DFT results

With r2SCAN+D3(BJ), we obtain for 3R-WS2 [R3m] (+2.25% shear strain between [11-20] and [0001]) a computed smallest valence-to-conduction band gap at the same k-point of 1.966 eV. When unstrained WS2 (3R, R3m) is measured, the smallest direct gap is 2.06 eV (77 K, A exciton transition energy, exciton binding not added).
Calculations on Rb3Tl(SeO4)2 [P-3m1, trigonal] with DFT (r2SCAN) yield an electron effective mass in the ab plane of 0.47 m0 and a me* along c of 1.0 m0.
Calculations on the neutral yttrium vacancy in perovskite YTiO3 [Pnma, orthorhombic] (Y-rich limit) with r2SCAN+U yield a ΔM_net of -3 μ_B.
Calculations on Zr2TiNi3PdAs4 [Pm, monoclinic] with DFT (r2SCAN) yield an elastic stiffness constant C44 of 70.5 GPa, an elastic stiffness constant C55 of 50.3 GPa, an elastic stiffness constant C66 of 68.0 GPa, an elastic stiffness constant C15 of 0.9 GPa, an elastic stiffness constant C25 of -7.5 GPa and an elastic stiffness constant C35 of -5.0 GPa.
Calculations on In3Bi3Te5Se [Cm, monoclinic] with hybrid DFT (HSE06) yield a formation energy per atom of -0.26 eV per atom.
Calculations on intermetallic Ba2Au5Ga2 [P4/mmm, tetragonal] with DFT (r2SCAN) yield an unscreened plasma frequency of 5.07 eV, a root mean square (RMS) electron velocity on the Fermi surface of 8.84 ×10⁵ m/s, a ρλ of 17.9 ×10⁻¹⁶ Ω m², a ħω_p,min of 5.03 eV, a maximum Drude plasma frequency of 5.14 eV and a ρλ along the most favorable axis of 17.7 ×10⁻¹⁶ Ω m².
Calculations on intermetallic Au4Cu [I4/mmm, tetragonal] with EAM (force field) yield a lowest zone-center optical phonon frequency (negative if imaginary) of 51.62 1/cm.
With DFT (r2SCAN), we obtain for CsRb2BO3 [Pmmn, orthorhombic] a m*_DOS (electrons) of 0.46 m0, a conduction band effective density of states Nc at 300 K of 7.8e+18 cm^-3, an energy separation to the next conduction band of 1.28 eV, an effective mass of holes of 13 m0, a mdh* of 9.6 m0 and an effective density of states at the valence band edge at 300 K of 7.5e+20 cm^-3.
With DFT (r2SCAN), we obtain for lunar caustic (AgNO3) [R3c, rhombohedral] a bulk modulus B0 of 32 GPa. Experimentally, AgNO3 (Pbca) has a bulk modulus of 28.8 GPa.
With r2SCAN+rVV10, we obtain for InSnS3 (indium tin sulfide) [P-31m, trigonal] a bulk modulus B0 of 32 GPa.
Calculations on PNO2F6 [C2/m, monoclinic] (at a pressure of 3 GPa) with HSE06+BSE yield an exciton binding energy (lowest direct state) of 3.140 eV, a photon energy of the first optically allowed exciton resonance of 3.965 eV and a refractive index at λ = 589 nm from the Bethe–Salpeter equation of 1.508.
Calculations on ordered Hf0.5Zr0.5O2 [P2_1, monoclinic] with DFT (r2SCAN) (remark: signs depend on the cell's orientation) yield a Pockels coefficient r41 of -0.24 pm/V and a Pockels coefficient r52 of -0.18 pm/V.
Calculations on intermetallic Ca2In2Ga [C2/m, monoclinic] with DFT (r2SCAN) yield a R(450 nm) of 59 %, a R(550 nm) of 59 %, a R(633 nm) of 56 % and a R(650 nm) of 56 %.
Calculations on CaHfCl6 (calcium hafnium chloride) [P-31c, trigonal] with r2SCAN+rVV10 yield a Hf 5d orbital occupancy per atom of 2.4, a Cl 3p orbital occupancy per atom of 5.5 and an occupied Cl 3p band centre relative to the VBM of -1.31 eV.
With DFT (r2SCAN), we obtain for Ni4As3Se5 [R3] an atomic volume of 17.0 Å^3/atom.
Calculations on holes in Sr2Zn2O2SeS [P3m1, trigonal] with r2SCAN with spin–orbit coupling yield a Seebeck coefficient at 300 K and a carrier concentration of 1e+18 cm⁻³ of 462 μV K⁻¹, a Seebeck coefficient at 300 K and a carrier concentration of 1e+19 cm⁻³ of 265 μV K⁻¹, a Seebeck coefficient at 300 K and a carrier concentration of 1e+20 cm⁻³ of 87 μV K⁻¹ and a Seebeck coefficient at 300 K and a carrier concentration of 1e+21 cm⁻³ of 38 μV K⁻¹.